Computed values

- LiMn(PO4)F (space group P-1): r²SCAN+U enthalpy of formation -2.54 eV/atom